Calculated properties

optB86b-vdW predicts that ZrBr2 (R3m) has an exfoliation energy of 20.6 meV/Å^2.